[DFT-r2SCAN] Fe6 Ni5 Pd1 (No. 65): elastic constant (C44) = 111 GPa, elastic constant (C55) = 112 GPa, elastic constant (C66) = 137 GPa